DFT results

| Formula | Symmetry | Method | Result |
|---|---|---|---|
| Ga₃BAs₄ | #160 | GFN1-xTB (tight binding) | volume of the conventional unit cell (hexagonal axes, 24 atoms) 509.6 Å³ |
| SrCaAuN | #63 | PBEsol+D3(BJ) | volume of the conventional unit cell (16 atoms) 322.0 Å³; volume per atom 20.13 Å³ |
| HfClF3 | I4mm | r2SCAN | volume of the conventional unit cell 190.9 Å³; number of atoms in the cell 10; volume per atom 19.09 Å³ |
| Re₃B | #63 | rVV10 | volume of the conventional unit cell 205.0 Å³; number of atoms in the cell 16 |
| SrCaTi2O6 | P4/mmm | PBEsol | volume of the conventional unit cell (10 atoms) 116.3 Å³; volume per atom 11.63 Å³ |
| V₃GeN | #63 | r2SCAN | volume of the conventional unit cell 234.6 Å³; number of formula units Z 4 |
| K₂CrO₄ | #62 | SCAN | volume of the conventional unit cell (28 atoms) 454.4 Å³ |
| SrPdAl₃ | #107 | PET-OMat-S (machine-learned potential) | volume of the conventional unit cell (10 atoms) 211.9 Å³; volume per atom 21.19 Å³ |
| NaLi₃Be₂Te₄ | #8 | r2SCAN | volume of the conventional unit cell (20 atoms) 465.7 Å³ |
| ordered BaGe₁.₅Si₀.₅ | #187 | HISS+SOC | volume of the conventional unit cell 162.8 Å³; number of atoms in the cell 6; volume per atom 27.13 Å³ |
| α-SnO | #129 | r2SCAN+D4 | volume of the conventional unit cell 69.44 Å³; number of formula units Z 2 |
| NbPtS2Se2 | Pm | rVV10 | volume of the conventional unit cell (Z = 1) 128.0 Å³; volume per atom 21.33 Å³ |
| ordered BeS₀.₅Se₀.₅ | #115 | PBEsol | volume of the conventional unit cell (4 atoms) 61.86 Å³ |
| Ag₁₂Al₅Sn | #189 | GAM | volume of the conventional unit cell (Z = 1) 320.8 Å³ |
| HfP₂ | #191 | HISS | volume of the conventional unit cell 47.30 Å³; number of atoms in the cell 3; volume per atom 15.77 Å³ |
| S₈O | #29 | r2SCAN+D4 | volume of the conventional unit cell (Z = 4) 852.1 Å³ |